Simulation summary

When RbGdO2 (R-3m) is calculated with PBEsol, at the ground state's structure, the estimated depth of Ce³⁺'s 5d level below the conduction band is 0.23 eV.